We ran r2SCAN+rVV10 on hexagonal SbPoCl (P6<sub>3</sub>mc) and found that its shortest Sb–Cl distance is 2.99 angstrom and its shortest Sb–Po distance is 3.02 angstrom.
When Mn2Fe3V(PO4)6 (R3) is calculated with r2SCAN+U, the shortest P–O distance is 1.50 angstrom, the shortest V–O distance is 1.80 angstrom, the shortest Fe–O distance is 1.91 angstrom and the shortest Mn–O distance is 2.19 angstrom.
We ran r2SCAN+rVV10 on TaV3Se8 (R-3m) and found that its shortest V–Se distance is 2.51 angstrom and its shortest Ta–Se distance is 2.56 angstrom.
We ran r2SCAN+rVV10 on tetragonal NbP<sub>2</sub>Se<sub>8</sub> (P-4n2) and found that its shortest P–Se distance is 2.15 angstrom, its nearest-neighbour Se–Se distance is 2.29 angstrom and its shortest Nb–Se distance is 2.63 angstrom.
When monoclinic K<sub>2</sub>TeS<sub>4</sub> (C2/m) is calculated with r2SCAN+rVV10, the nearest-neighbour S–S distance is 2.08 angstrom, the shortest Te–S distance is 2.70 angstrom and the shortest K–S distance is 3.22 angstrom.
When tetragonal Cu<sub>5</sub>InGe (P4/mmm) is calculated with r2SCAN, the shortest Cu–Ge distance is 2.41 angstrom, the nearest-neighbour Cu–Cu distance is 2.67 angstrom and the shortest Cu–In distance is 2.67 angstrom.
When triclinic C<sub>19</sub>H<sub>18</sub>N<sub>2</sub>O (P-1) is calculated with r2SCAN+rVV10, the shortest C–H distance is 1.08 angstrom, the shortest C–N distance is 1.28 angstrom, the shortest C–O distance is 1.36 angstrom and the nearest-neighbour C–C distance is 1.37 angstrom.
When monoclinic MnV<sub>2</sub>Br<sub>6</sub> (C2/m) is calculated with r2SCAN+U+rVV10, the shortest V–Br distance is 2.65 angstrom and the shortest Mn–Br distance is 2.68 angstrom.
When orthorhombic LaRuIn<sub>4</sub> (Pmma) is calculated with r2SCAN, the shortest Ru–In distance is 2.61 angstrom and the shortest La–Ru distance is 3.04 angstrom.
When Ca3Y4S8 (C2/m) is calculated with r2SCAN, the shortest Y–S distance is 2.72 angstrom and the shortest Ca–S distance is 2.79 angstrom.
We ran r2SCAN on hexagonal YZr<sub>2</sub>Al<sub>6</sub> (P6/mmm) and found that its nearest-neighbour Al–Al distance is 2.52 angstrom, its shortest Zr–Al distance is 3.04 angstrom and its shortest Y–Al distance is 3.07 angstrom.
We ran r2SCAN on orthorhombic CrFe<sub>5</sub>Al<sub>6</sub> (Cmmm) and found that its shortest Fe–Al distance is 2.59 angstrom and its shortest Cr–Al distance is 2.62 angstrom.
We ran r2SCAN+rVV10 on AcHI (R-3m) and found that its shortest Ac–H distance is 2.52 angstrom and its shortest Ac–I distance is 3.36 angstrom.
We ran r2SCAN on hexagonal Y<sub>3</sub>PtIn<sub>3</sub>Si<sub>2</sub> (P-62m) and found that its shortest In–Si distance is 2.77 angstrom, its shortest Pt–In distance is 2.80 angstrom and its shortest Y–Pt distance is 2.97 angstrom.
When monoclinic Cs<sub>6</sub>AuH<sub>3</sub>Br<sub>2</sub> (C2/m) is calculated with r2SCAN+rVV10, the shortest Cs–H distance is 3.21 angstrom, the shortest Cs–Au distance is 3.55 angstrom and the shortest Cs–Br distance is 3.55 angstrom.
We ran r2SCAN+rVV10 on monoclinic K<sub>2</sub>Y<sub>2</sub>ZrS<sub>6</sub> (C2/m) and found that its shortest Zr–S distance is 2.59 angstrom, its shortest Y–S distance is 2.73 angstrom and its shortest K–S distance is 3.15 angstrom.
When Sc6PTe3Se2 (C2/m) is calculated with r2SCAN, the shortest Sc–P distance is 2.54 angstrom, the shortest Sc–Se distance is 2.76 angstrom and the shortest Sc–Te distance is 2.93 angstrom.
We ran r2SCAN on rhombohedral RbKLiAlF<sub>6</sub> (R-3m) and found that its shortest Al–F distance is 1.80 angstrom, its shortest Li–F distance is 2.00 angstrom, its shortest Rb–F distance is 2.81 angstrom and its shortest K–F distance is 2.82 angstrom.
When monoclinic RaYF<sub>5</sub> (C2/c) is calculated with r2SCAN, the shortest Y–F distance is 2.24 angstrom and the shortest Ra–F distance is 2.74 angstrom.
When rhombohedral Pb<sub>8</sub>Zn(BO<sub>3</sub>)<sub>6</sub> (R-3) is calculated with r2SCAN, the shortest B–O distance is 1.38 angstrom, the shortest Zn–O distance is 2.12 angstrom and the shortest Pb–O distance is 2.27 angstrom.
When tetragonal CaO<sub>2</sub> (calcium peroxide) (I4/mmm) is calculated with r2SCAN, the nearest-neighbour O–O distance is 1.49 angstrom and the shortest Ca–O distance is 2.43 angstrom.
When trigonal BiTeI (bismuth telluride iodide) (P3m1) is calculated with r2SCAN+rVV10, the shortest Bi–Te distance is 3.04 angstrom and the shortest Bi–I distance is 3.28 angstrom.
When MgSe (R3m) is calculated with r2SCAN+rVV10, the shortest Mg–Se distance is 2.56 angstrom.
When Tl3AgMn2Se6 (C2/m) is calculated with r2SCAN, the shortest Mn–Se distance is 2.58 angstrom, the shortest Ag–Se distance is 2.73 angstrom and the shortest Tl–Se distance is 3.09 angstrom.
We ran r2SCAN+rVV10 on orthorhombic HfSe<sub>2</sub>Cl<sub>12</sub> (Fdd2) and found that its shortest Se–Cl distance is 2.18 angstrom and its shortest Hf–Cl distance is 2.45 angstrom.
We ran r2SCAN on HoPd2Sn (Fm-3m) and found that its shortest Ho–Pd distance is 2.91 angstrom and its shortest Pd–Sn distance is 2.91 angstrom.
When CsNaSnBr6 (P312) is calculated with r2SCAN+rVV10, the shortest Sn–Br distance is 2.63 angstrom, the shortest Na–Br distance is 2.91 angstrom and the shortest Cs–Br distance is 3.56 angstrom.
We ran r2SCAN+U on orthorhombic BeNiPdO<sub>4</sub> (Imma) and found that its shortest Be–O distance is 1.63 angstrom, its shortest Pd–O distance is 2.01 angstrom and its shortest Ni–O distance is 2.04 angstrom.
We ran r2SCAN on Ra3TiO5 (I4/mcm) and found that its shortest Ti–O distance is 1.82 angstrom and its shortest Ra–O distance is 2.74 angstrom.
When monoclinic Sc<sub>2</sub>Nb (C2/m) is calculated with r2SCAN, the nearest-neighbour Nb–Nb distance is 2.65 angstrom, the shortest Sc–Nb distance is 2.97 angstrom and the nearest-neighbour Sc–Sc distance is 3.09 angstrom.
We ran r2SCAN+rVV10 on orthorhombic BaLaCuTe<sub>3</sub> (Cmcm) and found that its shortest Cu–Te distance is 2.65 angstrom, its shortest La–Te distance is 3.14 angstrom and its shortest Ba–Te distance is 3.47 angstrom.
We ran r2SCAN on β-strontium orthosilicate and found that its shortest Si–O distance is 1.62 angstrom and its shortest Sr–O distance is 2.40 angstrom.